Q: What does r2SCAN+U give for post-spinel manganomanganic oxide (600 K)?
A: The phononic part of the thermal conductivity for heat flow along the crystallographic a axis is 2.4 W/(m K), the lattice contribution to the b-axis thermal conductivity is 2.3 W/(m K) and the lattice thermal conductivity along the c axis is 2.7 W/(m K).

Task: estimate the r2SCAN meta-GGA result for Ca2IrCuAl in #44.
Answer: reflectivity (450 nm) 47 %, reflectivity (550 nm) 50 %, reflectivity (633 nm) 53 % and reflectivity (650 nm) 54 %

Q: What does HSE06 hybrid DFT give for La2SbN in #62?
A: The theoretical Eg (direct) is 0.57 eV, the theoretical band gap in the presence of spin-orbit coupling is 0.50 eV and the theoretical minimum direct band gap with spin-orbit coupling is 0.50 eV.

Task: estimate the HSE06 hybrid DFT result for Bi4Si3S12 in #220.
Answer: theoretical band-gap energy 2.5 eV

Q: What does DFT-LDA give for YZr2Ga in #63 (remark: doubtful: it includes the strain energy of another functional's geometry)?
A: The ΔEf is -0.3 eV/atom.

Q: What does r2SCAN meta-GGA give for Na3Np3HfS8 in R-3m?
A: The electron effective mass mn* (density of states) is 0.32 m0, the Nc at 300 K is 4.5e+18 cm⁻³, the spacing of the two lowest conduction bands in the spin channel of the CBM is 0.26 eV, the spin splitting between the conduction band edges is 0.44 eV, the hole mass is 1.2 m0 and the hole density-of-states effective mass is 2.7 m0.

Q: What does DFT (PBEsol) give for TiPt2Ge3 in #6?
A: The K0 is 128 GPa.

Q: What does r2SCAN meta-GGA give for 119Sn Mössbauer spectroscopy of Ti4Sn2N in #139?
A: The Sn isomer shift δ (vs. CaSnO3 or SnO2) is 1.75 mm/s, the Sn Mössbauer ΔEQ is 0.15 mm/s, the Vzz at the Sn nucleus is -1.85 ×10²¹ V/m² and the asymmetry parameter of the electric field gradient at Sn is 0.00.

Task: estimate the r2SCAN meta-GGA result for BaPdCdGa in #160 (-2% strain applied along the [0001] axis).
Answer: min. optical phonon freq. at Γ (imag. as negative) 64.58 cm-1

Q: What does r2SCAN+rVV10 with HSE06 band edges give for Fm-3m Ir(100) on I4/mmm Ba2ZnN2(001), fit 2 (remark: this method failed a lab check: a barrier's change between two metals on one substrate)?
A: The n-SBH is 0.993 eV and the p-SBH is 0.191 eV.

Q: What does r2SCAN meta-GGA give for HfCu2Ga3 in Cmmm?
A: The magnitude of the Cu quadrupole coupling constant is 11.2 MHz and the frequency of the uppermost Cu NQR line is 5.58 MHz.

Task: estimate the HSE06 hybrid DFT result for Rb3CeF7 in #8.
Answer: theoretical band-gap energy 5.2 eV

Q: What does r2SCAN+rVV10 give for Cs3IBr2 in #164?
A: The Vzz at the I nucleus is 2.13 ×10²¹ V/m², the asymmetry parameter of the electric field gradient at I is 0.00, the magnitude of the I quadrupole coupling constant is 35.4 MHz, the frequency of the uppermost I NQR line is 10.6 MHz, the Vzz at the Br nucleus is -0.53 ×10²¹ V/m² and the asymmetry parameter of the electric field gradient at Br is 0.00.

Q: What does r2SCAN meta-GGA give for Li6Pt2Cu in #166?
A: The density of states at the Fermi energy is 0.26 per eV per atom.

Q: What does r2SCAN meta-GGA give for Y2Mg3Ni2 in #12?
A: The closest Ni–Ni contact distance is 2.46 Å, the distance between the nearest magnesium and nickel atoms is 2.65 Å and the distance between the nearest yttrium and nickel atoms is 2.85 Å.

Q: What does r2SCAN meta-GGA give for Ta in Im-3m (no spin)?
A: The mass density is 16.65 g/cc, the crystal binding energy relative to isolated atoms is 7.96 eV/atom and the total density of states (TDOS) at EF is 1.226 per eV per atom.
Experimentally, Ta (Im-3m) has a density of 16600 kg/m³, or 16.6 g/cm³ (at STP) and a cohesive energy of 187 kcal/mol (heat of atomisation).